First-principles data

| compound | space group | theory | result | experiment |
|---|---|---|---|---|
| polydymite (Ni$_{3}$S$_{4}$) | - | MS2 | ΔE$_{f}$ -0.41 eV per atom | formation enthalpy -301.2 kJ/mol (298 K) |
| tetragonal Sr$_{3}$SnBr$_{4}$F$_{4}$ | P4mm | r²SCAN shifted to the HSE06 gap | RI (long-wavelength limit) 1.91; clamped-ion dielectric permittivity ε(∞) 3.64; n(589 nm) 1.96; optical birefringence (λ → ∞) 0.082; birefringence (λ = 589 nm) 0.096; Abbe number 23 | - |
| hexagonal Hg$_{3}$AsSe$_{4}$Br | P6$_{3}$mc | r²SCAN+rVV10 | energy above the convex hull 0.0 meV/atom; cohesive energy E$_{c}$ 2.25 eV per atom; volumetric mass density 7.22 g/cc; E$_{form}$ (SOC) -0.305 eV per atom | - |
| tetragonal CrMn$_{2}$Fe | P4/mmm | DFT (r2SCAN) | reflectivity (450 nm) 55 %; reflectivity (550 nm) 53 %; reflectivity (633 nm) 50 %; reflectivity (650 nm) 50 % | - |
| trigonal La$_{2}$Au$_{6}$Sn | P$\bar{3}$m1 | DFT (r2SCAN) | La-5d N(E$_{F}$) per eV per La atom 0.79; La-4f N(E$_{F}$) per eV per La atom 0.094; Au-5d N(E$_{F}$) per eV per Au atom 0.064; Sn-5s N(E$_{F}$) per eV per Sn atom 0.049; Sn-5p N(E$_{F}$) per eV per Sn atom 0.44 | - |
| rhombohedral Ca$_{3}$Pt$_{8}$In | R3m | DFT (r2SCAN) | zz component of the In electric-field-gradient tensor in its principal axis system 0.52 ×10²¹ V/m²; In-site field-gradient asymmetry parameter 0.00; magnitude of C$_{Q}$(In) 9.65 MHz; In NQR frequency ν$_{NQR}$ (highest line) 1.61 MHz | - |
| trigonal Sc$_{2}$ZrN$_{3}$ | P$\bar{3}$m1 | DFT (r2SCAN) | real part ε$_{1}$ of the complex permittivity for 633 nm light -0.83; imaginary dielectric function ε$_{2}$(633 nm) 0.89 | - |
| orthorhombic CaZnO$_{2}$ | Pna2$_{1}$ | DFT (r2SCAN) | position of the strongest Raman peak 418 1/cm; area % of the strongest Raman peak 19; scattering efficiency of the strongest Raman-active phonon 19 ×10⁻⁹ per cm per sr; Raman efficiency (total) 99 ×10⁻⁹ per cm per sr; isotropic average of the electronic dielectric tensor 3.54 | - |
| SrMn2P4 | I4/mmm | DFT (r2SCAN) | Sr-4d N(E$_{F}$) per eV per Sr atom 0.14; Mn-3d N(E$_{F}$) per eV per Mn atom 0.66; P-3p N(E$_{F}$) per eV per P atom 0.13 | - |
| monoclinic Y$_{2}$B$_{5}$ | P2$_{1}$/c | DFT (r2SCAN) | elastic stiffness C44 131 GPa; elastic stiffness C55 82.5 GPa; elastic stiffness C66 53.7 GPa; elastic stiffness C15 -9.1 GPa; elastic stiffness C25 4.2 GPa; elastic stiffness C35 -41.3 GPa | - |
| orthorhombic Ba$_{2}$Ag$_{3}$Te$_{4}$ | Cmce | r²SCAN+rVV10 | DOS at E$_{F}$ with SOC 0.07 per eV per atom | - |
| Cr3Si-type Ti$_{3}$Pt | - | DFT (r2SCAN) | zz component of the Ti electric-field-gradient tensor in its principal axis system 4.74 ×10²¹ V/m²; Ti-site field-gradient asymmetry parameter 0.00; magnitude of C$_{Q}$(Ti) 28.3 MHz; Ti NQR frequency ν$_{NQR}$ (highest line) 6.07 MHz | - |